{"compound": "C3N5Ta3Zr4", "space_group": "Cm", "method": "r²SCAN", "conventional cell volume (Z = 2) [Å³]": 371.1}
{"compound": "PbS2Sb", "space_group": "P63/mmc", "method": "LDA", "conventional cell volume [Å³]": 204.5, "number of formula units Z": 2}
{"compound": "Co2FeMn4", "space_group": "R-3m", "method": "r²SCAN", "conventional cell volume (hexagonal axes, 21 atoms) [Å³]": 269.6}
{"compound": "Al3AsInNP2", "space_group": "Pm", "method": "MACE-MPA-0 (machine-learned potential)", "conventional cell volume [Å³]": 154.6, "number of atoms in the cell": 8}
{"compound": "As4BIn3", "space_group": "R3m", "method": "GFN1-xTB (tight binding)", "conventional cell volume (hexagonal axes, 24 atoms) [Å³]": 574.4}
{"compound": "CWZr", "space_group": "P3m1", "method": "SCAN", "conventional cell volume [Å³]": 42.83, "number of atoms in the cell": 3}
{"compound": "Ca4Gd3I17", "space_group": "P1", "method": "r²SCAN", "conventional cell volume [Å³]": 1139, "number of formula units Z": 1, "volume per atom [Å³]": 47.45}
{"compound": "Rb2NaMoOF5", "space_group": "Fmm2", "method": "r²SCAN+U", "conventional cell volume (40 atoms) [Å³]": 633.6}
{"compound": "AlFe2", "space_group": "P-3m1", "method": "MEAM (force field)", "conventional cell volume [Å³]": 37.09, "number of atoms in the cell": 3}
{"compound": "Ba8PtAgAu2", "space_group": "P2/m", "method": "r²SCAN", "conventional cell volume [Å³]": 581.6, "number of atoms in the cell": 12}
{"compound": "MnV4W", "space_group": "I-4m2", "method": "HSE06", "conventional cell volume [Å³]": 167.8, "number of atoms in the cell": 12}
{"compound": "chalcopyrite AGSe", "method": "LDA", "conventional cell volume (16 atoms) [Å³]": 380.4}
{"compound": "CoPRh", "space_group": "F-43m", "method": "r²SCAN", "conventional cell volume [Å³]": 151.2, "number of atoms in the cell": 12, "volume per atom [Å³]": 12.60}
{"compound": "AlClS", "space_group": "P21/c", "method": "r²SCAN+rVV10", "conventional cell volume [Å³]": 282.5, "number of atoms in the cell": 12}
{"compound": "AgAuK4P2", "space_group": "C2/m", "method": "PBEsol", "conventional cell volume (Z = 2) [Å³]": 436.2}
{"compound": "rhombohedral perovskite GaLaO3", "method": "MACE-MPA-0 (machine-learned potential)", "conventional cell volume (hexagonal axes) [Å³]": 363.9, "number of atoms in the cell": 30, "volume per atom [Å³]": 12.13}
{"compound": "germanium selenide", "space_group": "Cmcm", "method": "rev-vdW-DF2", "conventional cell volume (8 atoms) [Å³]": 212.9}
{"compound": "Ge2O8TiZr", "space_group": "Imm2", "method": "r²SCAN", "conventional cell volume [Å³]": 252.9, "number of atoms in the cell": 24}
{"compound": "AlAu2GaSe4", "space_group": "I222", "method": "BEEF-vdW", "remark": "doubtful: it relaxed to a cell whose proportions differ from the given one's by over 8%", "conventional cell volume [Å³]": 453.1, "number of formula units Z": 2}
{"compound": "CaGe2O5", "space_group": "P-1", "method": "r²SCAN", "conventional cell volume [Å³]": 182.7, "number of atoms in the cell": 16}
{"compound": "Co2Rh", "space_group": "Fd-3m", "method": "LDA", "conventional cell volume (24 atoms) [Å³]": 275.6}
{"compound": "GeSbTa", "space_group": "P4/nmm", "method": "r²SCAN+rVV10", "conventional cell volume (6 atoms) [Å³]": 113.2, "volume per atom [Å³]": 18.87}
{"compound": "As2In4PSb", "space_group": "Pmm2", "method": "PBEsol", "conventional cell volume [Å³]": 231.8, "number of formula units Z": 1, "volume per atom [Å³]": 28.98}
{"compound": "C4Ta3Zr5", "space_group": "Cm", "method": "HSE12s", "conventional cell volume (24 atoms) [Å³]": 377.6}
{"compound": "Au2GeO3", "space_group": "Imm2", "method": "HSE06", "conventional cell volume [Å³]": 186.5, "number of formula units Z": 2, "volume per atom [Å³]": 15.54}
{"compound": "Y2AuCu", "space_group": "Fm-3m", "method": "PET-MAD-S 1.6 (machine-learned potential)", "conventional cell volume [Å³]": 352.8, "number of formula units Z": 4}
{"compound": "wurtzite beryllium telluride", "space_group": "P63mc", "method": "GFN1-xTB (tight binding)", "conventional cell volume (Z = 2) [Å³]": 85.65}
{"compound": "Hf2N4NbZr", "space_group": "I-4m2", "method": "r²SCAN", "conventional cell volume (16 atoms) [Å³]": 184.1, "volume per atom [Å³]": 11.51}
{"compound": "GeSc3", "space_group": "Pm-3m", "method": "LDA", "conventional cell volume (4 atoms) [Å³]": 75.72}
{"compound": "RhRu", "space_group": "R-3m", "method": "SevenNet-0 (machine-learned potential)", "conventional cell volume (hexagonal axes, Z = 3) [Å³]": 84.27}
{"compound": "CoGeNiSi", "space_group": "P21", "method": "SevenNet-l3i5 (machine-learned potential)", "conventional cell volume [Å³]": 95.84, "number of formula units Z": 2, "volume per atom [Å³]": 11.98}
{"compound": "half-Heusler PdSbTi", "method": "PBE", "conventional cell volume (Z = 4) [Å³]": 243.8}